Simulation summary

Formula, Symmetry, System, Theory, Remark, Result
HfCo4Ga, F-43m, -, r2SCAN, -, site moments (Hf) -0.30 μB; site moments (Co) 1.75 μB; site moments (Ga) 0.03 μB
Zn3Te2Se, Imm2, -, r2SCAN, -, magnetic moment 0.00 μB per atom
Fm-3m Au(111) on Fm-3m TbN(100), -, -, r2SCAN+rVV10 with HSE06 band edges, this method failed a lab check: a barrier's change between two metals on one substrate; 4f levels left out, electron barrier 0.0251 eV; hole barrier 0.704 eV
Zn2GaSbO6, R3, -, r2SCAN, -, strongest infrared line 420 cm-1; strongest infrared line's intensity 2451 km/mol; total infrared intensity 6901 km/mol; highest polar longitudinal frequency 725 cm-1
Ti7Br16, P21/c, -, r2SCAN+U+rVV10, -, nearest neighbours (Ti–Br) 2.54 Å
BS2, P21/c, "B vacancy (V_B), Wyckoff position 4e (0.02, 0.13, 0.25), at the chemical potential limit most favorable to the defect", r2SCAN+rVV10 with HSE06 band edges, -, formation energy with Fermi level in mid gap 1.40 eV
Al4GeO8, P21/c, -, the RPA on the volume (on r2SCAN's orbitals), -, volume by the RPA 8.72 Å³ per atom
Cs2AlCl5, P21/c, -, r2SCAN+rVV10, -, mean Bader charge (Cs) 0.88 e; mean Bader charge (Al) 2.46 e; mean Bader charge (Cl) -0.84 e